Computed values

Task: estimate the LDA result for Ge4S2TeSe in Pm, #6.
Answer: volume of the conventional unit cell 174.2 Å³ and number of formula units Z 1

Task: estimate the PET-OMat-S (machine-learned potential) result for CuAu-ordered Ga2SbAs in P-4m2, #115.
Answer: volume of the conventional unit cell 107.5 Å³ and number of atoms in the cell 4

Q: What does r²SCAN+rVV10 give for Bi2SnTe5 in P4/mmm, #123?
A: The volume of the conventional unit cell (Z = 1) is 251.3 Å³.

Task: estimate the LDA result for LuH2Se2Cl in P21/m, #11 (remark: doubtful: it relaxed to a cell whose proportions differ from the given one's by over 8%).
Answer: volume of the conventional unit cell 216.6 Å³ and number of formula units Z 2

Task: estimate the HSE06 result for Ag5Cu in P-3m1.
Answer: volume of the conventional unit cell 101.0 Å³ and number of formula units Z 1

Q: What does PBEsol give for HgPt2O6 in Pnnm, #58?
A: The volume of the conventional unit cell (Z = 2) is 205.4 Å³.

Q: What does SG4 give for Zr4Te3Se in C2, #5?
A: The volume of the conventional unit cell is 358.0 Å³ and the number of formula units Z is 2.

Q: What does r2SCAN give for ilmenite-type ZnSiO3?
A: The volume of the conventional unit cell (hexagonal axes, Z = 6) is 268.8 Å³.

Task: estimate the PBEsol result for GaAlAsSb in R3m, #160.
Answer: volume of the conventional unit cell (hexagonal axes) 308.9 Å³ and number of atoms in the cell 12

Task: estimate the r²SCAN+U result for InF3 in R-3c, #167.
Answer: volume of the conventional unit cell (hexagonal axes) 355.4 Å³, number of formula units Z 6 and volume per atom 14.81 Å³

Q: What does HSEsol give for Sr3GaN3 in P63/m, #176?
A: The volume of the conventional unit cell is 259.8 Å³ and the number of atoms in the cell is 14.

Task: estimate the PBE+U result for Ni3PO7 in R3m, #160.
Answer: volume of the conventional unit cell (hexagonal axes, 33 atoms) 385.8 Å³ and volume per atom 11.69 Å³

Q: What does PET-MAD-S 1.6 (machine-learned potential) give for alpha-PbO2 in Pbcn?
A: The volume of the conventional unit cell (12 atoms) is 165.2 Å³.

Q: What does r2SCAN give for Ti2Fe4GaAs in P4/mmm?
A: The volume of the conventional unit cell (8 atoms) is 94.48 Å³ and the volume per atom is 11.81 Å³.

Task: estimate the PBE result for Nb2BO in R-3m, #166.
Answer: volume of the conventional unit cell (hexagonal axes, 12 atoms) 143.5 Å³ and volume per atom 11.96 Å³

Task: estimate the PET-OMat-S (machine-learned potential) result for BaCuCoAs2 in I-4m2, #119.
Answer: volume of the conventional unit cell (Z = 2) 207.9 Å³